With PBEsol, we obtain for Fe7Co2Al3 in Cm a volume of the unit cell of 270.0 Å³ and a number of atoms in the cell of 24.
Calculations on KLiNb2S6 in R32 with LDA yield a volume of the unit cell (hexagonal axes) of 606.2 Å³ and a number of formula units Z of 3.